Simulation summary

Within r²SCAN, Zr2NiP (P21/m, monoclinic) is found to have a resistivity rise at 300 K of 0.37 % per K, a resistivity at 77 K of 5.8 μΩ cm, a resistivity of 8nm wire along best of three axes at 300 K of 32 μΩ cm, a current weighted mean free path at 300 K of 4.5 nm, a Drude lifetime at 300 K of 12 fs and an electronic thermal conductivity by Wiedemann Franz at 300 K of 17 W/(m K).